Computed values

formula, symmetry, case, theory, remark, result
barium cerium(IV) phosphate (BaCe(PO4)2), "C2/c, monoclinic", -, r²SCAN shifted to the HSE06 gap, -, direct-transition absorption onset at α = 1 × 10⁴ cm⁻¹ 3.19 eV; computed absorption onset energy minus bandgap 0.08 eV; direct-transition absorption onset at α = 10 × 10⁴ cm⁻¹ 3.35 eV; direct absorption coefficient at 589 nm 0.00 per μm; maximum theoretical PV efficiency for a 0.5-micrometer-thick absorber (direct absorption only) 2.9 %
Eu2RuH6, Fm-3m, -, r2SCAN, -, cell volume per atom 11.6 Å³/atom
VNi6Pt2, C2/m, -, r2SCAN, -, vanadium electric field gradient (Vzz) 2.22 ×10²¹ V/m²; ηQ(V) 0.11; V quadrupolar coupling magnitude 2.79 MHz; highest NQR transition frequency for V 0.598 MHz
RbBiCr4O14, P21/c, interstitial H, r²SCAN with HSE06 band edges, -, "E_ZPL (hole capture, initial charge 0) 2.16 eV; reorganization energy for hole capture by the q = 0 defect 1.22 eV; Eem (radiative h⁺ capture, initial charge 0) 0.94 eV; emission FWHM at 300 K for hole capture in charge state 0 0.75 eV"
monoclinic BiS2(10-1) with a cubic NbO(100) overlayer, -, -, r²SCAN+rVV10, this method failed a lab check: work of separation, work of separation 2.55 J/m²
AlTe2Y, "Pm, monoclinic", -, r2SCAN, doubtful: this method may have relaxed the cell to another structure than the given one, lowest Γ-point phonon frequency excluding acoustic modes (imaginary reported as negative) 74.59 cm-1
Ba3Zn3Bi, P63/m, -, r2SCAN, -, interband ε2 at 0.5 eV 12; interband ε2 at 0.75 eV 23; interband ε2 at 1 eV 28; interband ε2 at 1.25 eV 18; interband ε2 at 1.5 eV 14; interband ε2 at 2 eV 13
delafossite InAgO2, R-3m, +2.25% shear strain between [1-100] and [11-20], SCAN+rVV10, -, conduction-band effective mass 0.31 m_0